DFT results

CaSn3Br8 in R-3m; hybrid DFT (HSE06); theoretical lowest direct bandgap: 3.15 eV; theoretical band gap including spin-orbit coupling: 2.95 eV; theoretical minimum direct band gap with spin-orbit coupling: 3.08 eV
MgWF6 in R-3; r2SCAN+U; magnetization M: 0.2 Bohr magnetons per atom
tetragonal CuAuZnGeSe$_4$ in I$\bar{4}$; DFT (PBEsol); lowest zone-center optical phonon frequency (negative if imaginary): 23.77 cm-1
trigonal ordered Ge$_{0.375}$Si$_{0.625}$C in P3m1; DFT (PBEsol); static dielectric constant: 11
monoclinic CuAs$_2$O$_6$ in C2/m, at a temperature of 600 K; DFT (r2SCAN); frequency below which phonons contribute 50% of κ$_L$: 90 cm-1; frequency below which phonons contribute 90% of κ$_L$: 346 cm-1
tetragonal Y$_2$SiSe in P4/mmm; DFT (PBEsol); direction-averaged ρλ: 32.52 10⁻¹⁶ Ω m²; basal-plane resistivity scaling figure of merit (ρ$_{0λ}$): 32.45 10⁻¹⁶ Ω m²; ρ$_{0λ}$ along c: 32.65 10⁻¹⁶ Ω m²; ν$_{VRH}$: 0.255; longitudinal wave velocity of the polycrystalline aggregate: 5.290 km s⁻¹; aggregate shear-wave velocity V$_S$: 3.035 km s⁻¹
rhombohedral potassium hexafluororuthenate(V) (KRuF$_6$) in R$\bar{3}$m; DFT (r2SCAN); bulk elastic modulus: 22 GPa
Ba2PdPH in P21/m; r2SCAN+rVV10 shifted to the HSE06 gap; theoretical absorption threshold measured from the band-gap energy: 0.37 eV; direct absorption edge (α = 10 μm⁻¹): 1.79 eV; linear absorption coefficient (direct transitions, 589 nm): 24 per μm; limiting efficiency of a 0.5-micrometre-thick solar cell based on the direct absorption spectrum: 18.2 %